Computed values

When zinc-blende BeSe (#216) is calculated with a thermal average over PBEsol's bands (fitted to HSE06's, with spin-orbit coupling), the hole conductivity effective mass (HSE06 bands) is 0.539 m₀.